DFT results

Cd3ZnS4 (#215) | PET-OMat-S (machine-learned potential) | unit cell volume 196.3 Å³ | number of formula units Z 1
beta-tin(IV) nitride | MACE-MPA-0 (machine-learned potential) | unit cell volume (14 atoms) 239.0 Å³
SrGeSe2 (#14) | r2SCAN | unit cell volume 456.6 Å³ | number of atoms in the cell 16
PtLaSn2 (#63) | PET-MAD-S 1.6 (machine-learned potential) | unit cell volume (16 atoms) 389.7 Å³